Simulation summary

We ran r²SCAN on FeZr2Si2 in No. 12 and found that its unit cell volume (20 atoms) is 326.2 Å³ and its volume per atom is 16.31 Å³.